Computed values

| compound | space group | method | result |
|---|---|---|---|
| TaNbAsP | Imm2 | SevenNet-0 (machine-learned potential) | unit cell volume 136.0 Å³; number of atoms in the cell 8; volume per atom 17.00 Å³ |
| Li3Sc5S8 | R-3m | r2SCAN+rVV10 | unit cell volume (hexagonal axes) 836.6 Å³; number of atoms in the cell 48 |